First-principles data

We ran r2SCAN+rVV10 on K$_2$ReI$_6$ in #14 and found that its √⟨u_a²⟩ of K at 298 K is 0.226 Å, its rms displacement u$_{rms}$ of K along [010] at T = 298 K is 0.217 Å, its root-mean-square displacement of potassium along the c axis at 298 K is 0.213 Å, its √⟨u_a²⟩ of Re at 298 K is 0.148 Å, its rms displacement u$_{rms}$ of Re along [010] at T = 298 K is 0.150 Å and its root-mean-square displacement of rhenium along the c axis at 298 K is 0.145 Å.